DFT results

Ba2SrBi2 (Ibam); r2SCAN shifted to the HSE06 gap with spin–orbit coupling; refractive index na at 589 nm: 3.67; index of refraction for b-polarized light (589 nm): 3.15; n (E ∥ c, λ = 589 nm): 3.19
cubic NpSn₃ (Pm3̄m, #221), +3% biaxial strain in the (001) plane; HSE06; net spin moment: 0.0 μB/atom
monoclinic In₂Ga₂Te₃Se₃ (Cm, #8); HSE06+D3(BJ); theoretical electronic band gap: 1.0 eV
triclinic BaCu₂SnSeS₃ (P1, #1), valence-band holes; r2SCAN with spin–orbit coupling (remark: The undoped crystal's own electrons and holes change the coefficient by 10 μV/K or more up to 10¹⁸ per cm³ at 900 K, and the second set's often at heavier doping and lower temperature too. Those values hang on the gap, and on giving electrons and holes the same relaxation time. r2SCAN usually makes a gap too narrow. HSE06 gives these bands a gap of 1.97 eV); maximum power factor divided by relaxation time at 300 K: 14 ×10¹⁰ W/(m K² s); maximum power factor divided by relaxation time at 600 K: 29 ×10¹⁰ W/(m K² s); maximum power factor divided by relaxation time at 900 K: 37 ×10¹⁰ W/(m K² s)